r2SCAN meta-GGA gives Na2Ru(NO)(NO2)4(OH)·2H2O (C2/m) a theoretical density of 2.37 g/cc.

r2SCAN meta-GGA gives orthorhombic Y6Ag2In (Immm) a total magnetic moment per atom of 0.00 μB per atom.

Experimentally, Y3Al5O12 (Ia-3d) has a C44 of 115 GPa (cubic). SCAN predicts that YAG (yttrium aluminium garnet) (Ia-3d) has an elastic modulus C33 of 340 GPa, an elastic modulus C44 of 115 GPa and an elastic modulus C66 of 115 GPa.

r2SCAN+D3(BJ) predicts that trigonal TiPt2Se4Te2 (P-3m1) (-1% uniaxial strain parallel to [11-20]) has a unit-cell parameter a of 3.788 Å, a c lattice constant of 16.68 Å, a theoretical density of 8.135 g/cc, an average nearest-neighbor distance of 2.580 Å, a shortest Pt–X distance (X in the first shell) of 2.541 Å and a longest Pt–neighbour distance in the first coordination sphere of 2.627 Å.

HSE06 hybrid DFT predicts that a random substitutional alloy of CdSe0.636S0.364 (P6_3mc) has a theoretical E_g^SOC of 1.68 eV, a theoretical E_g bowing factor of 0.20 eV and an optical bowing coefficient including spin–orbit interaction of 0.26 eV.

DFT (PBEsol) predicts that cubic PtCoZnGa (F-43m) (remark: not the ground state) has a largest local spin magnetic moment μ_spin of 0.489 μ_B.

r2SCAN+rVV10 gives rhombohedral Ca6N2Te3 (R-3c) an energy spacing of the two uppermost valence bands of 0.32 eV.

r2SCAN meta-GGA gives Ti3Co2Au (P4/mmm) a Ti-3d N(E_F) per eV per Ti atom of 1.03, a Co-3d N(E_F) per eV per Co atom of 0.27 and an Au-5d N(E_F) per eV per Au atom of 0.12.